Simulation summary

formula & symmetry & system & method & result \\
\hline
C$_9$H$_{18}$S$_2$Te & No. 4 & - & r²SCAN+rVV10 & number of 5p electrons per tellurium atom in filled states 3.9; normalized first moment of the occupied Te 5p projected density of states about the VBM -1.67 eV; number of 3p electrons per sulfur atom in filled states 4.2; normalized first moment of the occupied S 3p projected density of states about the VBM -3.04 eV \\
NbMoPt$_6$ & No. 25 & - & r2SCAN meta-GGA & incompressibility 280 GPa \\
SrAlSi5O2N7 & P1 & electrons & r²SCAN + spin-orbit coupling & maximum S²σ/τ at 300 K 2.8 ×10¹⁰ W/(m K² s); maximum S²σ/τ at 600 K 7.7 ×10¹⁰ W/(m K² s); maximum S²σ/τ at 900 K 14 ×10¹⁰ W/(m K² s) \\
SrCaMgAs$_2$ & No. 36 & 300 K & r²SCAN+rVV10 & wavenumber below which modes carry 50% of the heat in a polycrystal with 100 nm grains 65 cm^-1; wavenumber below which modes carry 90% of the heat in a polycrystal with 100 nm grains 135 cm^-1 \\
Fe$_5$B$_2$ & No. 65 & - & r2SCAN meta-GGA & lightness (L*) 80; a* -1; color parameter b* 4; metric chroma C*$_{ab}$ 4 \\
D024 TiPd$_3$ & - & - & r2SCAN meta-GGA & plasma energy ħω_p along a 2.2 eV; plasma frequency ω$_p$ along c 2.6 eV \\
Mg$_3$Pd$_2$AgIn$_3$ & No. 189 & - & r2SCAN meta-GGA & electronic DOS at the Fermi energy 0.31 per eV per atom \\
HgBe3I8 & Cc & - & r2SCAN meta-GGA & calculated minimum vertical gap between the valence and conduction bands 2.61 eV \\
La$_3$SbO$_3$ & No. 12 & Sb vacancy (V$_\text{Sb}$), defect formation energy minimized over growth conditions & r²SCAN with HSE06 band edges & formation energy (E$_F$ = E$_g$/2) 0.76 eV \\
LaIn$_8$ & No. 139 & - & r2SCAN meta-GGA & ΔE$_f$ -0.21 eV per atom \\
Mn$_4$Pd$_5$Pt & No. 12 & - & r2SCAN meta-GGA & ΔE$_f$ -0.53 eV per atom \\
YZnPO & No. 166 & - & r2SCAN meta-GGA & percent expansion of the a axis for 1% volume expansion 0.31; percent expansion of the c axis for 1% volume expansion 0.37 \\
CdRhNiIn & No. 216 & - & HSE06 hybrid DFT & lowest q = 0 optical phonon frequency ν$_{opt}$ (minus sign if imaginary) 130.8 cm^-1 \\
Na$_2$ZnIn$_3$ & No. 166 & (12$\bar{3}$2)-oriented surface & r2SCAN meta-GGA & work function Φ 3.56 eV \\
C$_6$H$_8$N$_{10}$O$_{11}$ & No. 2 & - & r²SCAN+rVV10 & E_above_hull 648 meV per atom; energy of cohesion 4.30 eV per atom; theoretical density 1.93 g/cm3 \\
Ag$_2$GaBO$_4$ & No. 82 & p-type conduction & HSE06 + spin-orbit coupling & thermoelectric power (TEP) at 600 K with doping of 1e+18 per cubic centimetre 847 μV K⁻¹; thermoelectric power (TEP) at 600 K with doping of 1e+19 per cubic centimetre 648 μV K⁻¹; thermoelectric power (TEP) at 600 K with doping of 1e+20 per cubic centimetre 450 μV K⁻¹; thermoelectric power (TEP) at 600 K with doping of 1e+21 per cubic centimetre 252 μV K⁻¹ \\